Simulation summary

According to r2SCAN, Sr3SiO5 in P4/ncc has an ion-clamped dielectric constant of 3.21, an ε_ionic of 9.79, a refr. index of 1.79, a birefringence δ of 0.006, a sub-bandgap reflectance of 0.080 and an electronic polarisability of 13.2 Å³ per formula unit. Experiment gives Sr3SiO5 (P4/ncc) a refractive index of 1.795 (at 589 nm, greatest principal value).

At the r2SCAN level, tetragonal Ag₁₅In₄Sb in P4/mmm, #123 shows a ρλ along the worst axis of 14.5 ×10⁻¹⁶ Ω m².

According to r²SCAN+rVV10, rhombohedral Mn₂Se₃ in R-3m, #166 has an on-site magnetic moment m_Mn of 3.92 μ_B.

According to r²SCAN+rVV10, trigonal Te(10-10) with a TaN(10-10) (P-6m2) overlayer, coincidence cell 2 has a closest atomic contact across the interface of 2.59 Å and an interface dipole barrier of 0.617 eV.

At the WC level, tetragonal Zr₃Mn₂Pd in P4/mmm, #123 (remark: doubtful: the average over energy may be far from the value at the Fermi level itself, and can even change the other way) shows an electronic DOS in a window of about ±0.2 eV centered on the Fermi energy of 0.596 states/eV per atom.

According to r2SCAN, rhombohedral Ca₂LaPd₉ in R-3m, #166 has a shortest Pd–Pd bond length of 2.67 Å, a nearest-neighbour Ca–Pd distance of 3.08 Å and a nearest-neighbour La–Pd distance of 3.10 Å.

According to r²SCAN+rVV10, Ir(001) deposited on MgWO₄(010) (wolframite type) (remark: this method failed a lab check: a work of adhesion's change between two substrates) has a work of separation of 0.86 J m-2, a work of adhesion (capped at twice the metal surface energy) of 0.86 J m-2 and an angle of contact of 139 degrees.

At the r²SCAN+rVV10 with HSE06 band edges level, a Br interstitial (Brᵢ) in monoclinic RbTi₂Br₉ in P2/c, #13 shows a number of unpaired electrons (q = +1) of 0.00, a number of unpaired electrons (q = 0) of 1 and a number of unpaired electrons (q = -1) of 0.00.